First-principles data

PET-OMat-S (machine-learned potential) predicts that orthorhombic ordered InAs0.4Sb0.6 (space group Imm2, orthorhombic) (-1.5% biaxial strain parallel to (001)) has an atomic volume of 33 A^3/atom.
r2SCAN+rVV10 predicts that C9H24Ga2N2 (space group P2/c) has a zz component of the N electric-field-gradient tensor in its principal axis system of -7.61 ×10²¹ V/m², an EFG asymmetry parameter η at the N site of 0.08, an abs(C_Q) for N of 3.76 MHz, a highest N NQR frequency of 2.90 MHz, a zz component of the Ga electric-field-gradient tensor in its principal axis system of 21.5 ×10²¹ V/m² and an EFG asymmetry parameter η at the Ga site of 0.19.
r2SCAN shifted to the HSE06 gap gives monoclinic RuAgO4F (space group C2/m, monoclinic) a long-wavelength refractive index of 3.48, a clamped-ion dielectric permittivity ε(∞) of 12.1, a refractive index at a wavelength of 589 nm of 2.90, an optical anisotropy Δn in the long-wavelength limit of 1.512, a birefringence (λ = 589 nm) of 1.245 and a direct optical absorption onset E_onset at 1 μm⁻¹ of 0.59 eV.
r2SCAN+rVV10 predicts that CoS2(100) covered by Al(110), lattice match 2 has a W_sep of 1.27 J m⁻², a minimum distance across the interface d_min of 2.26 Å and a contact potential of -0.498 eV.